First-principles data

When VSe (vanadium monoselenide) (Cmcm, orthorhombic) is calculated with DFT-r2SCAN, the unit cell volume is 147.7 Å³, the number of formula units Z is 4 and the volume per atom is 18.46 Å³.
We ran MACE-MPA-0 (machine-learned potential) on strontium calcium zinc silicide (SrCa2Zn2Si2) (R-3m, rhombohedral) and found that its unit cell volume (hexagonal axes) is 559.8 Å³ and its number of formula units Z is 3.